r2SCAN predicts that BiSc₂Se [P6₃/mmc, hexagonal] has a bulk modulus K of 73 GPa.
EV93 gives CaUSi4 [Cm] (remark: not the ground state) a computed energy band gap of 0.00 eV.
HSE06 gives Li₂Mn(SO₄)₂·2H₂O [P2₁/c, monoclinic] a largest magnitude of the magnetisation integrated over one Mn-centred atomic sphere of 4.29 μ_B.
PBEsol predicts that Pb₆S₅Se [C2/m, monoclinic] has a bulk modulus K of 59 GPa.